Task: estimate the r2SCAN result for IrGa₂Al in Cmcm, No. 63.
Answer: Bader partial charge averaged over Ir sites -2.45 e, Bader partial charge averaged over Ga sites 0.31 e and Bader partial charge averaged over Al sites 1.84 e

Q: What does r2SCAN give for Ca3LaZn8 in R3m?
A: The Bader partial charge averaged over Ca sites is 1.29 e, the Bader partial charge averaged over La sites is 1.14 e and the Bader partial charge averaged over Zn sites is -0.63 e.

Q: What does r2SCAN give for CsPdPu₂S₄ in Cmcm, No. 63?
A: The Bader partial charge averaged over Cs sites is 0.79 e, the Bader partial charge averaged over Pd sites is 0.07 e, the Bader partial charge averaged over Pu sites is 1.81 e and the Bader partial charge averaged over S sites is -1.12 e.

Task: estimate the r2SCAN result for V₃GaN in Cmcm, No. 63.
Answer: Bader partial charge averaged over V sites 0.97 e, Bader partial charge averaged over Ga sites -1.13 e and Bader partial charge averaged over N sites -1.78 e

Task: estimate the r2SCAN result for Pt₁₉Ge₁₂ in C2, No. 5.
Answer: Bader partial charge averaged over Pt sites -0.48 e and Bader partial charge averaged over Ge sites 0.76 e

Task: estimate the r2SCAN result for LaSnF₅ in C2/c, No. 15.
Answer: Bader partial charge averaged over La sites 2.39 e, Bader partial charge averaged over Sn sites 1.61 e and Bader partial charge averaged over F sites -0.80 e

Task: estimate the r2SCAN result for La₃Co₂Ge₂ in Immm, No. 71.
Answer: Bader partial charge averaged over La sites 1.32 e, Bader partial charge averaged over Co sites -0.59 e and Bader partial charge averaged over Ge sites -1.39 e

Q: What does r2SCAN give for La₆CoRh₂Ir in R3, No. 146?
A: The Bader partial charge averaged over La sites is 1.12 e, the Bader partial charge averaged over Co sites is -1.45 e, the Bader partial charge averaged over Rh sites is -1.67 e and the Bader partial charge averaged over Ir sites is -1.90 e.

Task: estimate the r2SCAN result for Sc₅MgZn₃ in P6₃/mcm, No. 193.
Answer: Bader partial charge averaged over Sc sites 1.28 e and Bader partial charge averaged over Zn sites -2.47 e

Task: estimate the r²SCAN+rVV10 result for C₁₃H₉BCl₃N in P1̄, No. 2.
Answer: Bader partial charge averaged over C sites 0.06 e, Bader partial charge averaged over H sites 0.09 e, Bader partial charge averaged over B sites 2.10 e, Bader partial charge averaged over N sites -1.51 e and Bader partial charge averaged over Cl sites -0.72 e

Task: estimate the r2SCAN result for RbGdW₂O₈ in C2/c, No. 15.
Answer: Bader partial charge averaged over Rb sites 0.88 e, Bader partial charge averaged over Gd sites 2.27 e, Bader partial charge averaged over W sites 3.08 e and Bader partial charge averaged over O sites -1.16 e

Q: What does r2SCAN give for W3MoAl in C2/m?
A: The Bader partial charge averaged over W sites is -0.38 e, the Bader partial charge averaged over Mo sites is -0.15 e and the Bader partial charge averaged over Al sites is 1.29 e.

Q: What does r²SCAN+rVV10 give for K₂InTe₂ in Cmc2₁, No. 36?
A: The Bader partial charge averaged over K sites is 0.79 e, the Bader partial charge averaged over In sites is 0.48 e and the Bader partial charge averaged over Te sites is -1.03 e.

Task: estimate the r²SCAN+rVV10 result for Rb₂AgTaTe₄ in Fddd, No. 70.
Answer: Bader partial charge averaged over Rb sites 0.81 e, Bader partial charge averaged over Ag sites 0.05 e, Bader partial charge averaged over Ta sites 1.40 e and Bader partial charge averaged over Te sites -0.77 e

Q: What does r2SCAN give for Ti₃Mn₂Ag in P4/mmm, No. 123?
A: The Bader partial charge averaged over Ti sites is 1.15 e, the Bader partial charge averaged over Mn sites is -1.28 e and the Bader partial charge averaged over Ag sites is -0.89 e.

Task: estimate the r2SCAN result for La₆Pd₂PtN in P2₁/c, No. 14.
Answer: Bader partial charge averaged over La sites 1.21 e, Bader partial charge averaged over Pd sites -1.81 e, Bader partial charge averaged over Pt sites -1.80 e and Bader partial charge averaged over N sites -1.84 e